Computed values

Formula; Symmetry; Method; Result
NaScVF6; P42nm; r2SCAN+U; magnetisation μ0M 0.30 T
triclinic C15H13Cl3EuN3O; P-1; r2SCAN+rVV10; magnetisation μ0M 0.18 T
orthorhombic Co3 Pd3 Pt2; Cmmm; r²SCAN; "magnetisation μ0M 0.84 T; spin polarization at EF -43 %"
trigonal Ac3 Ga1 Ni2 O9; P-3m1; r2SCAN+U; "magnetisation μ0M 0.13 T; spin polarization at EF 100 %"
monoclinic Co2 Na7 O6; Cc; r2SCAN+U; magnetisation μ0M 0.055 T
monoclinic Co1 Cu1 F6 Na2; P21/c; r2SCAN+U; magnetisation μ0M 0.20 T
monoclinic Eu2 K3 O6 Sr1; C2/m; r²SCAN; "magnetisation μ0M 0.62 T; spin polarization at EF 100 %"
tetragonal La1 Nb1 Y1; P4/nmm; r²SCAN; "magnetisation μ0M 0.053 T; spin polarization at EF 34 %"
orthorhombic Ag2 Ba6 Ga1; Fmmm; r2SCAN+rVV10; "magnetisation μ0M 0.001 T; spin polarization at EF 2 %"
MnIn4SnSe8; R3m; r2SCAN+rVV10; "magnetisation μ0M 0.16 T; spin polarization at EF 59 %"
Co4Ni15Zn; P4/mmm; r²SCAN; "magnetisation μ0M 0.98 T; spin polarization at EF -67 %"
CaMgAmNbO6; Pc; r²SCAN; magnetisation μ0M 0.58 T
Rb4NiSbCl12; Cmmm; r2SCAN+U+rVV10; magnetisation μ0M 0.024 T
orthorhombic B1 Fe1 Nb1; Pnma; r²SCAN; "magnetisation μ0M 0.67 T; spin polarization at EF -18 %"
monoclinic Al1 Hf3 Mn8; Cm; r²SCAN; "magnetisation μ0M 0.010 T; spin polarization at EF -9 %"
tetragonal Ge1 La1 Y1; I4/mmm; r²SCAN; "magnetisation μ0M 0.13 T; spin polarization at EF 44 %"